Simulation summary

Ti4Ag3AuHg8 (I4/mmm, No. 139) by MACE-MPA-0 (machine-learned potential) -> bulk modulus 83 GPa